{"compound": "Cd2SSe", "space_group": "R3m", "method": "LDA", "conventional cell volume (hexagonal axes, 12 atoms) [Å³]": 311.1}
{"compound": "Na₃TlF₆", "space_group": "No. 225", "method": "PBEsol", "conventional cell volume (40 atoms) [Å³]": 642.0}